Computed values

r2SCAN+U predicts that Sr3FeMoO7 [I4mm] has a cell volume (24 atoms) of 323.8 Å³.